At the PET-OMat-S (machine-learned potential) level, Ag3Sn in Pmmn shows a cell volume (Z = 2) of 155.7 Å³.